Calculated properties

Q: What does PBEsol give for Cs3K3TeS2Se3 (R3) (remark: doubtful)?
A: The hole effective mass (harmonic mean over directions) is 2.900 m_e.

Q: What does PBEsol+SOC give for RhCu2 (P-3m1)?
A: The density of electronic states g(E) within roughly 0.4 eV on either side of the Fermi level is 0.774 states/eV per atom.

Q: What does r2SCAN+rVV10 give for Eu3As2S8 (R-3c) (at T = 300 K)?
A: The lattice thermal conductivity (kL) is 0.42 W/m-K, the isotopically pure lattice thermal conductivity is 0.42 W/m-K, the lattice thermal conductivity κL for 100 nm grains is 0.39 W/m-K, the lattice heat diffusivity is 0.28 mm²/s, the isochoric volumetric heat capacity is 1.52 MJ/(m³ K) and the heat-capacity-weighted relative anharmonic linewidth (% of phonon frequency) is 6.3.

Q: What does r2SCAN+rVV10 give for TiMoCo2Si2 (Pmn21)?
A: The formation energy per atom is -0.64 eV atom⁻¹.

Q: What does r2SCAN with HSE06 band edges give for interstitial O in Ba2MgB6O12 (R-3) (remark: further charges may be stable)?
A: The Ec − ε(2+/+) is 7.19 eV, the ε(+/0) − Ev is 0.36 eV and the Ec − ε(+/0) is 6.83 eV.

Q: What does PBEsol give for PbGe7 (R3)?
A: The C33 is 111.0 GPa, the C44 is 30.64 GPa, the isotropic Poisson ratio (VRH) is 0.254, the polycrystalline longitudinal sound velocity is 3.666 km/s, the isotropic aggregate VS is 2.106 km/s and the θD from the mean sound velocity is 246.9 K.

Task: estimate the r2SCAN+rVV10 result for Rb4MgF6 (R-3c).
Answer: atomic volume 18.3 Å³ per atom

Q: What does LDA give for AuGa (P21/m) (remark: doubtful)?
A: The Fermi-surface average of vF is 9.268 10⁵ m/s.

Task: estimate the r2SCAN+rVV10 result for Cs2HfI2Br4 (I4/mmm).
Answer: density of states effective mass for electrons 4.8 m_e, effective density of states in the conduction band at 300 K 2.6e+20 cm⁻³, energy of the next conduction band above the lowest one 0.00 eV, mh 1.3 m_e, density of states effective mass of holes 2.8 m_e and effective density of states for holes at T = 300 K 1.2e+20 cm⁻³

Task: estimate the r2SCAN+D3(BJ) result for p-chloranil (C6Cl4O2) (remark: doubtful).
Answer: electron effective mass m* 3.74 m_e

Task: estimate the r2SCAN result for ZrTa2Mo (Immm).
Answer: PDOS(EF) of zirconium 4d orbitals per eV per atom of Zr 0.70, PDOS(EF) of tantalum 5d orbitals per eV per atom of Ta 0.94 and PDOS(EF) of molybdenum 4d orbitals per eV per atom of Mo 0.70

Q: What does HSE06 give for K2AgBr7 (I4/mmm)?
A: The atomic volume is 36.8 Å³ per atom.

Q: What does r2SCAN+U+rVV10 give for K2CaMnCl6 (R-3)?
A: The effective mass of conduction electrons within the a–b plane is 5.5 m_e.

Task: estimate the HSE06 + SOC result for AlxGa1−xSb (x = 0.875)/AlSb, strained to Al0.875Ga0.125Sb (001).
Answer: conduction band offset ΔEc (positive if lower in Al0.875Ga0.125Sb) 0.006 eV, valence band offset ΔEv (positive if lower in AlSb) 0.057 eV, calculated band gap Eg of Al0.875Ga0.125Sb 1.470 eV and calculated band gap Eg of AlSb 1.533 eV

Q: What does r2SCAN+rVV10 shifted to the HSE06 gap give for Cs2K2HgBi2 (R-3m)?
A: The refractive index in the long-wavelength limit is 2.60, the electronic contribution to the dielectric constant is 6.77, the RI at 589 nm is 3.71, the birefringence Δn at long wavelengths is 0.771, the 589 nm birefringence is 2.442 and the E_onset (direct absorption, α = 1/μm) is 1.60 eV.

Q: What does r2SCAN give for Ba5Au2Zn (I4/mcm)?
A: The Ba 5p electron count per atom (filled states) is 6.0, the barium 5p band centre (filled states only, Fermi level at zero) is -14.56 eV, the Au 5d electron count per atom (filled states) is 9.8, the gold 5d band centre (filled states only, Fermi level at zero) is -4.74 eV, the Zn 3d electron count per atom (filled states) is 10 and the zinc 3d band centre (filled states only, Fermi level at zero) is -7.08 eV.